DFT results

formula & symmetry & theory & lowest ω$_{opt}$(Γ) (< 0 if imaginary) [cm^-1] \\
\hline
NdScAs & I4/mmm & SevenNet-l3i5 (machine-learned potential) & 68.99 \\
Al$_2$Ge$_2$O$_7$ & C2/m & SevenNet-l3i5 (machine-learned potential) & -102.4 \\